First-principles data

Q: What does PBEsol+DMFT give for tetragonal Pd-Cu-Sn compound Pd2CuSn (P4/mmm)?
A: The linear specific heat coefficient γ is 4.712 mJ/(mol K²).

Task: estimate the PBEsol+DMFT result for hexagonal Mo-Al compound MoAl5 (P6_322).
Answer: linear specific heat coefficient γ 2.490 mJ/(mol K²)

Task: estimate the PBEsol+DMFT result for a (001)-oriented film of vanadium tetraphosphide (VP4) (thickness of about 8 Å, with substitution of the outermost P by Sb).
Answer: linear specific heat coefficient γ 6.405 mJ/(mol K²)

Q: What does r²SCAN give for hexagonal Au-In compound Au2In3 (P6_3/mmc)?
A: The convex hull distance ΔE_hull is 2 meV/atom, the cohesion energy is 3.11 eV per atom, the total density of states (TDOS) at EF is 0.36 per eV per atom, the γ_band is 4.20 mJ/(mol K²), the calculated density is 10.59 g cm⁻³ and the formation energy with SOC is -0.313 eV per atom.

Q: What does r²SCAN give for orthorhombic scandium hafnium germanide (ScHfGe4) (Amm2)?
A: The convex hull distance ΔE_hull is 0.0 meV/atom, the cohesion energy is 4.86 eV per atom, the total density of states (TDOS) at EF is 0.26 per eV per atom, the γ_band is 3.72 mJ/(mol K²), the calculated density is 7.87 g cm⁻³ and the formation energy with SOC is -0.543 eV per atom.

Q: What does r²SCAN give for monoclinic Ba-Sr-Ca compound Ba2Sr6Ca (C2/m)?
A: The convex hull distance ΔE_hull is 38 meV/atom, the cohesion energy is 1.85 eV per atom, the total density of states (TDOS) at EF is 0.69 per eV per atom, the γ_band is 14.58 mJ/(mol K²) and the calculated density is 2.71 g cm⁻³.

Q: What does r²SCAN give for hexagonal lanthanum platinum tin hydride (LaPtSnH2) (P6_3/mmc)?
A: The convex hull distance ΔE_hull is 0.0 meV/atom, the cohesion energy is 4.34 eV per atom, the total density of states (TDOS) at EF is 0.24 per eV per atom, the γ_band is 2.80 mJ/(mol K²), the calculated density is 9.40 g cm⁻³ and the formation energy with SOC is -0.830 eV per atom.

Task: estimate the r²SCAN+rVV10 result for cubic Br12Ge3InRb4 (Im-3m).
Answer: convex hull distance ΔE_hull 62 meV/atom, cohesion energy 2.99 eV per atom, total density of states (TDOS) at EF 0.10 per eV per atom, γ_band 4.6 mJ/(mol K²) and calculated density 4.10 g cm⁻³

Q: What does PBEsol+DMFT give for hexagonal manganese aluminum silicide (MnAl6Si2) (P-62m)?
A: The linear specific heat coefficient γ is 9.099 mJ/(mol K²).

Q: What does PBEsol+DMFT give for rhombohedral Nb-Co-Zn compound Nb3Co4Zn (R-3m)?
A: The linear specific heat coefficient γ is 63.640 mJ/(mol K²).

Q: What does PBEsol+DMFT give for RuCo2Ag (P3m1) (at 3 GPa)?
A: The linear specific heat coefficient γ is 62.96 mJ/(mol K²).

Task: estimate the PBEsol+DMFT result for orthorhombic Ru-Ir-Ag compound Ru2IrAg (Pmmm).
Answer: linear specific heat coefficient γ 12.908 mJ/(mol K²)

Q: What does PBEsol+DMFT give for RhSn2 (I4/mcm) (+1% biaxial strain in the (001) plane)?
A: The linear specific heat coefficient γ is 2.853 mJ/(mol K²).

Q: What does r²SCAN give for tetragonal La-Sc-Au compound LaSc4Au5 (P4/mmm)?
A: The convex hull distance ΔE_hull is 23 meV/atom, the cohesion energy is 4.56 eV per atom, the total density of states (TDOS) at EF is 0.60 per eV per atom, the γ_band is 14.0 mJ/(mol K²), the calculated density is 10.51 g cm⁻³ and the formation energy with SOC is -0.880 eV per atom.

Task: estimate the PBEsol+DMFT result for tetragonal Pd-Mn compound PdMn8 (I4/mmm).
Answer: linear specific heat coefficient γ 48.150 mJ/(mol K²)

Q: What does r²SCAN give for monoclinic Sc-Zr-Co compound ScZrCo (Cm)?
A: The convex hull distance ΔE_hull is 120 meV/atom, the cohesion energy is 4.93 eV per atom, the total density of states (TDOS) at EF is 0.86 per eV per atom, the γ_band is 6.09 mJ/(mol K²) and the calculated density is 5.64 g cm⁻³.